Simulation summary

AgPdF6 (silver palladium fluoride) (P-1, No. 2); DFT-r2SCAN; C11: 56.4 GPa; C12: 16.8 GPa; C13: 32.4 GPa; C22: 50.0 GPa; C23: 31.7 GPa; C33: 70.2 GPa
Nd3FeO6 (Cmc21); r2SCAN+U and HSE06; C44: 50.1 GPa; C55: 43.6 GPa; C66: 44.6 GPa
BaMgIn2 (R-3m); DFT-r2SCAN; C11: 67.8 GPa; C12: 19.0 GPa; C13: 19.7 GPa; C33: 45.5 GPa; C44: 23.5 GPa; C14: 8.7 GPa
Ni3Cu (P-6m2); DFT-r2SCAN; C11: 329 GPa; C12: 158 GPa; C13: 112 GPa; C33: 354 GPa; C44: 58.9 GPa